Q: What does PET-OMat-S (machine-learned potential) give for SnCo2Hf4Sb in P-1?
A: The volume of the unit cell is 313.2 Å³ and the number of formula units Z is 2.

Q: What does r²SCAN give for Ni2Ho2Sm in C2/m?
A: The volume of the unit cell (Z = 4) is 447.6 Å³.

Q: What does GGA-PBE give for ZrHfCN in P3m1?
A: The volume of the unit cell is 49.69 Å³, the number of formula units Z is 1 and the volume per atom is 12.42 Å³.

Q: What does LDA give for Nb3W3Al2 in Pmm2?
A: The volume of the unit cell is 126.0 Å³, the number of atoms in the cell is 8 and the volume per atom is 15.75 Å³.